Computed values

Q: What does r²SCAN give for AuGe2La (R-3m)?
A: The enthalpy of formation is -0.6 eV atom⁻¹.

Q: What does r²SCAN give for La2Pd4GaSi3 (P-4m2)?
A: The stiffness matrix element C11 is 189 GPa, the stiffness matrix element C12 is 69.3 GPa, the stiffness matrix element C13 is 110 GPa, the stiffness matrix element C33 is 168 GPa, the stiffness matrix element C44 is 61.1 GPa and the stiffness matrix element C66 is 26.9 GPa.

Task: estimate the PBEsol+DMFT result for InNbPt6 (P4/mmm).
Answer: maximum long-time d-shell magnetic moment in the paramagnetic phase 0.030 μB and maximum equal-time d-shell moment 1.688 μB

Task: estimate the r²SCAN result for NbO4Pd (P21/c) (remark: the magnetic order is undecided).
Answer: net magnetic moment μ 0.0 μB/atom

Q: What does r²SCAN give for Fe14IrZn (Cmmm)?
A: The electronic density of states N(EF) with SO coupling is 0.48 per eV per atom and the cohesive energy Ec including the spin-orbit interaction is 4.56 eV atom⁻¹.

Task: estimate the r²SCAN result for LiMg3Rh2 (P-3m1).
Answer: volume-normalized absorption cross section of a small nanosphere in water (400–700 nm) 24 μm²/μm³ and volume-normalized absorption cross section of a small nanosphere in water (700–1350 nm) 5.2 μm²/μm³

Task: estimate the r²SCAN result for Ni3Sn-type lanthanum trialuminide (P63/mmc).
Answer: Bader volume averaged over La sites 24.2 Å^3 and Bader volume averaged over Al sites 21.8 Å^3

Q: What does r²SCAN give for Sr5PtC2S2 (C2/m)?
A: The cell volume per atom is 28 Å³/atom.

Task: estimate the r²SCAN result for Ba2GeSn4Zn3 (P-4m2).
Answer: plasma frequency 4.74 eV, rms electron group velocity at EF 9.62 ×10⁵ m/s, resistivity–mean free path product (ρλ) 24.6 ×10⁻¹⁶ Ω m², ħω_p,min 0.88 eV, maximum Drude plasma frequency 5.77 eV and figure of merit ρλ along the optimal transport axis 16.9 ×10⁻¹⁶ Ω m²

Task: estimate the r²SCAN result for AlAu4In2Sr2 (I4/mmm).
Answer: density of states at the Fermi energy 0.36 per eV per atom

Q: What does r²SCAN give for Ba2Sr (I4/mmm)?
A: The T_vis of a 10 nm film is 56 %, the width of the photon-energy range with hyperbolic dispersion is 0.00 eV and the mean imaginary part of the interband dielectric function from 800 to 2500 nm is 21.

Task: estimate the r²SCAN result for K3NaMo2O8 (C2/c).
Answer: average phonon frequency of the K atoms 118 cm⁻¹, average phonon frequency of the Na atoms 189 cm⁻¹, average phonon frequency of the Mo atoms 289 cm⁻¹ and average phonon frequency of the O atoms 404 cm⁻¹